RbF₂ in Pa3̄, No. 205
functional: r²SCAN
remark: the magnetic order is undecided
net spin moment: 0.3 Bohr magnetons per atom

BiSbTe₂ in P3m1, No. 156
functional: r²SCAN
localised surface plasmon Q factor (−ε_1/ε_2) for 300 nm light: 1.51
reflectance at 300 nm: 70 %
visible light transmittance of a film 10 nm thick: 7 %
polarization contrast in reflectance at 300 nm: 13 points

SrCoGe₂O₆ in R3, No. 146, u: 8.0, double counting: following, kelvin: 600
functional: PBEsol+DMFT at 600 K with U = 8 eV, paramagnetic
paramagnetic DMFT band gap: 3.8 eV
largest screened local moment along one axis from paramagnetic DMFT: 2.9 μ_B
largest DMFT instantaneous on-site magnetic moment (z component): 2.89 μ_B

ordered ZnSe₀.₅Te₀.₅ in P4̄m2, No. 115, +2% uniaxial strain along [001]
functional: PBEsol
directionally averaged hole effective mass (harmonic mean): 0.181 m_e
strain energy E_s: 1.277 meV per atom
σ_uniaxial (tensile > 0): 0.947 GPa